Calculated properties

We ran AFQMC on cohesion (with the RPA's size correction) on KZnAsO$_4$ (I-4) and found that its AFQMC cohesive energy is 4.08 eV atom⁻¹ and its fraction of the cohesive energy due to electron correlation is 44 %.